DFT results

Calculations on RbKSiF₆ [P6₃mc] with DFT (r2SCAN) yield a cell volume of 264.2 Å³ and a number of formula units Z of 2.
With hybrid DFT (HSE06), we obtain for Li₂MgI₄ [Cmmm] a cell volume of 431.4 Å³, a number of atoms in the cell of 14 and a volume per atom of 30.81 Å³.
Calculations on Sc₅Ni [P6₃/mmc] with MACE-MPA-0 (machine-learned potential) yield a cell volume (Z = 2) of 260.9 Å³.
With DFT (r2SCAN), we obtain for Al₅InGa₂P₂As₆ [Cm] a cell volume of 731.4 Å³ and a number of formula units Z of 2.